formula, symmetry, method, theoretical direct band gap [eV]
SrVO3, No. 63, HSE06, 3.61